At the WC level, WFeCoSi (tungsten iron cobalt silicide) [F-43m] (remark: another spin order may be lower) shows a total spin moment per formula unit of 2.39 μB. At the r2SCAN meta-GGA level, the Zr-Ni-Cu-Al compound ZrNi₂Cu₂Al₈ [Fmmm] shows a total spin moment per formula unit of 0.00 μB. According to r2SCAN meta-GGA, the V-Mn-Fe-Al compound VMnFe₃Al₃ [P4/nmm] (remark: the magnetic order is undecided) has a total spin moment per formula unit of 2.59 μB. According to PBEsol+D3(BJ)-ATM, the Pu-Al compound PuAl [P4/mmm] (remark: another spin order may be lower) has a total spin moment per formula unit of 4.64 μB. According to r2SCAN meta-GGA, Ce3CoSn [Pm-3m] (remark: another spin order may be lower) has a total spin moment per formula unit of 3.14 μB. At the DFT (PBEsol) level, Hf₃V₂CN₄ [P3m1] (remark: another spin order may be lower) shows a total spin moment per formula unit of 0.92 μB. According to DFT (PBE), Mn₅Rh₆CoC₃ (manganese rhodium cobalt carbide) [Pmma] has a total spin moment per formula unit of 0.00 μB. According to r2SCAN meta-GGA, Ba₂MnS₃ (barium manganese sulfide) [C222₁] has a total spin moment per formula unit of 0.00 μB. According to r2SCAN meta-GGA, MnFe3Al2 [Cmmm] has a total spin moment per formula unit of 10.3 μB. At the PBEsol+SOC level, the Ta-Cr-Mn-Co compound Ta₂CrMnCo₂ [C2/m] shows a total spin moment per formula unit of 0.41 μB. According to r2SCAN+rVV10, Cs₂Sn₂IBr₅ [P4/mbm] has a total spin moment per formula unit of 0.00 μB. According to r2SCAN+rVV10, NiMoO3 [R-3] (remark: another spin order may be lower) has a total spin moment per formula unit of 1.02 μB. At the r2SCAN+rVV10 level, Pb2AcUS6 [R3] shows a total spin moment per formula unit of 0.00 μB. At the HSE06 hybrid DFT level, MnCo₂Ge (manganese cobalt germanide) [Fm-3m] shows a total spin moment per formula unit of 5.25 μB. At the r2SCAN+rVV10 level, RhNbF₈ (rhodium niobium fluoride) [P-1] shows a total spin moment per formula unit of 0.00 μB. According to TM, Lu₂Fe₂O₃Se₂ [I4/mmm] (remark: another spin order may be lower) has a total spin moment per formula unit of 6.73 μB.